DFT results

HSE06 + SOC gives GeIr$_2$Se$_5$ (No. 10) a undoped conductivity over relaxation time (best conducting, 900 K) of 0.0055 ×10¹⁸ per Ω m s, a undoped conductivity over relaxation time (second, 900 K) of 0.0026 ×10¹⁸ per Ω m s and a undoped conductivity over relaxation time (third, 900 K) of 0.00079 ×10¹⁸ per Ω m s.
r2SCAN+U+rVV10 predicts that CuPt2F12 (P-1) has a magnetisation of 0.19 T and a spin polarisation at Fermi level of -100 %.
r2SCAN gives Ru$_2$AlB$_2$ (No. 139) an interband ε2 (0.5 eV) of 8.6, an interband ε2 (0.75 eV) of 13, an interband ε2 (1 eV) of 8.6, an interband ε2 (1.25 eV) of 7.5, an interband ε2 (1.5 eV) of 5.5 and an interband ε2 (2 eV) of 6.2.
r2SCAN gives La$_2$Ir$_3$PdSn$_4$ (No. 115) an electrons per atom (filled shells, La 5d) of 2.0, a band centre from the Fermi level (filled shells, La 5d) of -2.39 eV, an electrons per atom (filled shells, La 4f) of 0.2, a band centre from the Fermi level (filled shells, La 4f) of -1.68 eV, an electrons per atom (filled shells, Ir 5d) of 8.2 and a band centre from the Fermi level (filled shells, Ir 5d) of -2.47 eV.
r2SCAN predicts that Ag$_3$Zn$_2$Ga$_2$ (No. 12) has a quadrupole coupling size (Ga) of 22.8 MHz and a highest NQR line (Ga) of 12.2 MHz.
PBEsol predicts that BaSrMg$_4$In$_2$Ga$_2$ (No. 38) has a lowest optical phonon at the zone centre (negative if imaginary) of 62.14 cm⁻¹.
r2SCAN shifted to the HSE06 gap predicts that α-potassium ytterbium tungstate has a refractive index at long wavelengths of 1.91, an electronic permittivity of 3.65, a refractive index at 589 nm of 1.93, a birefringence at long wavelengths of 0.048, a birefringence at 589 nm of 0.051 and a Abbe number of 57. Experimentally, it has a refractive index of 2.065 (monoclinic, single crystal, at 633 nm, middle principal value).
r2SCAN gives TiV$_3$C (No. 62) an electrons per atom (filled shells, Ti 3d) of 2.8, a band centre from the Fermi level (filled shells, Ti 3d) of -1.32 eV, an electrons per atom (filled shells, V 3d) of 4.0, a band centre from the Fermi level (filled shells, V 3d) of -1.63 eV, an electrons per atom (filled shells, C 2p) of 3.5 and a band centre from the Fermi level (filled shells, C 2p) of -4.02 eV.
r2SCAN gives InAl4PSb4 (R3m) a density of 4.291 g/cm³, a mean distance to the nearest neighbour of 2.601 Å, a lattice constant a of 4.322 Å, a lattice constant c of 53.15 Å and a mean distance from the In site to its 4 nearest neighbours of 2.762 Å.
r2SCAN+rVV10 predicts that silicon-carbon glass (47 at.% Si and 53 at.% C, ρ = 2.746 g/cm³) (remark: a learned potential made the glass) has a harmonic heat capacity (100 K) of 0.159 J/(g K), a harmonic heat capacity (150 K) of 0.333 J/(g K), a harmonic heat capacity (200 K) of 0.501 J/(g K), a harmonic heat capacity (250 K) of 0.644 J/(g K), a harmonic heat capacity (300 K) of 0.761 J/(g K) and a harmonic heat capacity (400 K) of 0.925 J/(g K).
HSEsol+SOC predicts that SrAgO2 (P4/mmm) has a calculated band gap of 0.0 eV.
PBEsol predicts that Cs$_2$NaSbO$_4$ (No. 82) (at 1 GPa) has a volume of 21 Å³/atom.
PBEsol predicts that In$_2$GeS (No. 122) has an energy of formation of -0.2 eV/atom.
r2SCAN+rVV10 predicts that Y5HgSe4 (I4/m) has a mean Bader charge (Y) of 1.73 e, a mean Bader charge (Hg) of -2.27 e and a mean Bader charge (Se) of -1.60 e.
r2SCAN+rVV10 gives K$_3$Y$_2$ScS$_6$ (No. 12) (at 300 K) a lattice thermal conductivity (a) of 5.0 W/(m K), a lattice thermal conductivity (b) of 4.4 W/(m K) and a lattice thermal conductivity (c) of 3.1 W/(m K).
r2SCAN gives U$_4$Ru$_7$As$_6$ (No. 229) an elastic constant (C11) of 290 GPa, an elastic constant (C12) of 119 GPa and an elastic constant (C44) of 95.0 GPa.
PBEsol gives tricobalt nitride (Co$_3$N) (No. 182) (-0.75% biaxial strain in the (11-20) plane) a lowest optical phonon at the zone centre (negative if imaginary) of 150.9 cm⁻¹.
r2SCAN+rVV10 predicts that C$_{26}$H$_{20}$N$_2$O$_8$ (No. 2) has a calculated least direct gap of 2.92 eV.
r2SCAN predicts that PuFeAl$_2$ (No. 63) has a share of the positive part of the expansion at 300 K that modes with a negative Grüneisen parameter cancel, by r2SCAN of 0.00 % and a mean linear thermal expansion at 300 K in the full quasi-harmonic approximation by r2SCAN of 13.2 10⁻⁶/K.
HSE06 + SOC gives holes in Bi$_2$GeS$_4$ (No. 166) a Seebeck coefficient at 300 K (doping 1e+18 per cm³) of 568 μV/K, a Seebeck coefficient at 300 K (doping 1e+19 per cm³) of 372 μV/K, a Seebeck coefficient at 300 K (doping 1e+20 per cm³) of 193 μV/K and a Seebeck coefficient at 300 K (doping 1e+21 per cm³) of 88 μV/K.
r2SCAN predicts that Sm$_3$Re$_2$O$_9$ (No. 2) has a distance to the next valence band of 0.90 eV.
HSE06 + SOC predicts that electrons in Cu2ZnSnSe4 (I-42m) has a Seebeck coefficient at 600 K (doping 1e+18 per cm³) of -295 μV/K, a Seebeck coefficient at 600 K (doping 1e+19 per cm³) of -137 μV/K and a Seebeck coefficient at 600 K (doping 1e+20 per cm³) of -93 μV/K.
r2SCAN + SOC gives LaP5 (P21/m) (remark: The undoped crystal's own electrons and holes change the coefficient by 10 μV/K or more up to 10¹⁸ per cm³ at 300 K, up to 10¹⁹ at 600 K and up to 10²⁰ at 900 K, and the second set's often at heavier doping and lower temperature too. Those values, of which some even have their sign reversed, hang on the gap, and on giving electrons and holes the same relaxation time. r2SCAN usually makes a gap too narrow. HSE06 gives these bands a gap of 0.61 eV) a undoped conductivity over relaxation time (300 K) of 0.0064 ×10¹⁸ per Ω m s, a undoped conductivity over relaxation time (600 K) of 0.36 ×10¹⁸ per Ω m s and a undoped conductivity over relaxation time (900 K) of 1.7 ×10¹⁸ per Ω m s.
OFR2 predicts that ScBiO2 (R-3m) (on the lattice of LuBiO2) has a calculated band gap of 0.0 eV.